Task: estimate the r2SCAN+rVV10 result for a-ZrTiLaOx (Zr:Ti:La = 50:30:20) (remark: a learned potential made the glass).
Answer: high-frequency dielectric constant ε∞ 4.80 and total static dielectric constant 25.7

Task: estimate the r2SCAN+rVV10 result for amorphous Si58B42 oxide (remark: a learned potential made the glass; the cells have voids).
Answer: high-frequency dielectric constant ε∞ 2.17 and total static dielectric constant 3.67

Task: estimate the r2SCAN+rVV10 result for a-ZrPbOx (Zr:Pb = 51:49) (remark: a learned potential made the glass).
Answer: high-frequency dielectric constant ε∞ 4.63 and total static dielectric constant 22.1

Q: What does r2SCAN+rVV10 give for amorphous La66Ba34 oxide (remark: a learned potential made the glass)?
A: The high-frequency dielectric constant ε∞ is 4.01 and the total static dielectric constant is 23.7.

Q: What does r2SCAN+rVV10 give for amorphous Sn/Zn-doped In2O3 (11 cation % Sn and 8 cation % Zn) (remark: a learned potential made the glass)?
A: The high-frequency dielectric constant ε∞ is 4.54 and the total static dielectric constant is 15.2.

Task: estimate the r2SCAN+rVV10 result for a-ZnSiWOx (Zn:Si:W = 74:14:12) (remark: a learned potential made the glass).
Answer: high-frequency dielectric constant ε∞ 3.73 and total static dielectric constant 12.8

Q: What does r2SCAN+rVV10 give for ZrO2-doped TiO2 glass (16 mol% ZrO2) (remark: a learned potential made the glass)?
A: The high-frequency dielectric constant ε∞ is 5.67 and the total static dielectric constant is 33.6.